r²SCAN gives PdCu5Ge2 in Pbam a unit cell volume (Z = 2) of 205.1 Å³.

LDA gives Al3GaO6 in R3 a unit cell volume (hexagonal axes) of 259.1 Å³ and a number of atoms in the cell of 30.

PET-OMat-S (machine-learned potential) predicts that Ti2WCo3AlGe2 in Pm has a unit cell volume (Z = 1) of 123.6 Å³.

r²SCAN predicts that NaTi2N3 in Cmc21 has a unit cell volume (Z = 4) of 322.8 Å³.

PET-OMat-S (machine-learned potential) predicts that Ti2MoWFe8 in P3m1 has a unit cell volume of 147.6 Å³ and a number of atoms in the cell of 12.

HSE06 gives NbWCuAl3 in R3m a unit cell volume (hexagonal axes) of 259.1 Å³, a number of atoms in the cell of 18 and a volume per atom of 14.39 Å³.

HISS predicts that Ga4N2PAs in I-42m has a unit cell volume of 250.0 Å³, a number of formula units Z of 2 and a volume per atom of 15.62 Å³.

r²SCAN+rVV10 gives C10H8CdN2O2S2 in P21/c a unit cell volume (50 atoms) of 558.5 Å³.

HSE06+D3(BJ) gives C10H4Cl5NO2S in P-1 a unit cell volume of 702.6 Å³ and a number of atoms in the cell of 46.

SG4 predicts that Rb2CuBi in Cmcm has a unit cell volume of 591.9 Å³ and a number of formula units Z of 4.

PBEsol predicts that AgTi in P-6m2 has a unit cell volume of 99.97 Å³ and a number of formula units Z of 3.

r²SCAN gives Y3RhPt2In3 in P-62m a unit cell volume (9 atoms) of 193.4 Å³.